crystal	symmetry	functional	result
EuC2	I4/mmm	r²SCAN	G-modulus 30.1 GPa; Young's modulus 76.9 GPa; Poisson ratio (ν) 0.28; crystal density 5.82 g/cm^3; bulk modulus B 56.3 GPa; A^U 8.6
SrMgAl2Sn	#44	r²SCAN	G-modulus 28.6 GPa; Young's modulus 71.7 GPa; Poisson ratio (ν) 0.25; crystal density 3.77 g/cm^3; bulk modulus B 48.5 GPa; A^U 0.05
Co5B2P	#140	r²SCAN	G-modulus 90 GPa
ScTiNb	#129	r²SCAN	G-modulus 38.0 GPa; Young's modulus 99.4 GPa; Poisson ratio (ν) 0.31; crystal density 5.06 g/cm^3; bulk modulus B 86.8 GPa; A^U 0.41
Ir3GaAl2	#123	r²SCAN	G-modulus 101 GPa; Young's modulus 268 GPa; Poisson ratio (ν) 0.32; crystal density 14.3 g/cm^3; bulk modulus B 251 GPa; A^U 0.23
Mg2CdS3	#43	r²SCAN+rVV10	G-modulus 19 GPa; Young's modulus 52 GPa
Ti2Mn4NiAl3	#166	GGA-PBEsol	G-modulus 98 GPa; Young's modulus 247 GPa
TaNbOs8	C2	r²SCAN	G-modulus 186 GPa; Young's modulus 476 GPa
Fe11Co7Al2	#123	r²SCAN	G-modulus 106 GPa; Young's modulus 269 GPa
Er2Ru2Sn	#15	r²SCAN	G-modulus 42 GPa; Young's modulus 111 GPa
LaAuGa	#44	r²SCAN	G-modulus 37.1 GPa; Young's modulus 96.2 GPa; Poisson ratio (ν) 0.30; crystal density 9.67 g/cm^3; bulk modulus B 76.9 GPa; A^U 0.35
Na(H2SO4)3(HSO4)	P1	r²SCAN+rVV10	G-modulus 11.4 GPa; Young's modulus 28.9 GPa; Poisson ratio (ν) 0.27; crystal density 2.28 g/cm^3; bulk modulus B 19.5 GPa; A^U 1.8